Calculated properties

Task: estimate the HSE06 result for In3Al2N5 (I-4m2).
Answer: unit cell volume 264.6 Å³ and number of formula units Z 2

Task: estimate the r²SCAN+rVV10 result for TlHg3Cd3SnAs3Se12 (R3).
Answer: unit cell volume (hexagonal axes, 69 atoms) 1998 Å³ and volume per atom 28.96 Å³

Q: What does MACE-MPA-0 (machine-learned potential) give for CdMg2O3 (Cmc21)?
A: The unit cell volume is 323.5 Å³ and the number of formula units Z is 4.

Q: What does MACE-MPA-0 (machine-learned potential) give for NiAl2 (Fm-3m)?
A: The unit cell volume (12 atoms) is 182.4 Å³ and the volume per atom is 15.20 Å³.

Task: estimate the r²SCAN+rVV10 result for AlC (P3m1).
Answer: unit cell volume (Z = 8) 185.3 Å³

Task: estimate the PBE+D3(BJ) result for ZrSnTe4 (P2/m).
Answer: unit cell volume (Z = 1) 182.9 Å³

Q: What does optB88-vdW give for simple cubic Ge?
A: The unit cell volume (1 atom) is 20.87 Å³.

Task: estimate the r²SCAN+rVV10 result for CaSn2P2 (R-3m).
Answer: unit cell volume (hexagonal axes, Z = 3) 363.3 Å³ and volume per atom 24.22 Å³

Task: estimate the mBEEF result for NbAu (Cmme).
Answer: unit cell volume (Z = 4) 137.0 Å³

Task: estimate the MACE-MPA-0 (machine-learned potential) result for CoPtIr2Si4 (Pm).
Answer: unit cell volume 112.4 Å³, number of formula units Z 1 and volume per atom 14.05 Å³

Q: What does PBEsol give for CdBeSeTe (P3m1)?
A: The unit cell volume is 99.47 Å³, the number of formula units Z is 1 and the volume per atom is 24.87 Å³.

Task: estimate the r²SCAN result for NbCoAl (Cmcm).
Answer: unit cell volume 339.6 Å³ and number of formula units Z 8

Task: estimate the r²SCAN result for CrN (P63mc).
Answer: unit cell volume 128.9 Å³ and number of atoms in the cell 16

Q: What does r²SCAN+SOC give for PtZn2Ge (P63/mmc)?
A: The unit cell volume is 126.7 Å³ and the number of atoms in the cell is 8.

Q: What does WC give for LiAlTe2 (P3m1)?
A: The unit cell volume (Z = 1) is 106.6 Å³ and the volume per atom is 26.64 Å³.

Task: estimate the r²SCAN+D4 result for AlGeTe (P-3m1).
Answer: unit cell volume (6 atoms) 169.4 Å³